First-principles data

monoclinic K₃NaAu₂As₂ (Pm, No. 6) (P = 2 GPa) was studied in B3LYP, where its calculated minimum vertical band gap equals 1.966 eV.